First-principles data

BLYP gives HfMoTi2O8 [Cmmm, no. 65] (remark: another spin order may be lower) a magnetic moment of 2.02 μB per formula unit. r²SCAN predicts that TaNi4IrBi2 [P4/mmm] has a total spin moment per formula unit of 0.00 μB. r²SCAN predicts that B1 chromium monocarbide (remark: other calculations of this phase find no net moment) has a magnetic moment per formula unit of 1.90 μB. r²SCAN predicts that CsTl(IO3)2 [R3m, no. 160] has a net magnetic moment of 0.00 μB/formula unit.